Computed values

We ran r²SCAN on AlAuBaZn2 in No. 44 and found that its cell volume is 224.6 Å³, its number of formula units Z is 2 and its volume per atom is 22.46 Å³.